First-principles data

Q: What does r2SCAN+rVV10 give for K2TcI4Br2 in C2/m?
A: The electron occupation of the 3p subshell per potassium atom is 6.0, the band center ε_3p − E_VBM of occupied K states is -13.13 eV, the electron occupation of the 4d subshell per technetium atom is 5.5, the band center ε_4d − E_VBM of occupied Tc states is -2.96 eV, the electron occupation of the 5p subshell per iodine atom is 5.4 and the band center ε_5p − E_VBM of occupied I states is -1.69 eV.

Q: What does r2SCAN+rVV10 give for Sr2BiSbSe5 in Cmc21?
A: The average volume of strontium atoms by Bader partitioning is 20.3 Å3, the average volume of bismuth atoms by Bader partitioning is 23.9 Å3, the average volume of antimony atoms by Bader partitioning is 25.0 Å3 and the average volume of selenium atoms by Bader partitioning is 34.3 Å3.

Q: What does DFT-r2SCAN give for a neutral vacant Ta site (VTa) (next to 4 S and 2 Se) in orthorhombic Ta3MoS6Se2 in Imm2 (24-atom cell)?
A: The density of states within about 0.4 eV of the Fermi energy is 0.561 states/eV per atom.

Task: estimate the DFT-HSE06 result for trigonal Ni2SnS3 in P-3m1.
Answer: calculated band gap Eg 0.11 eV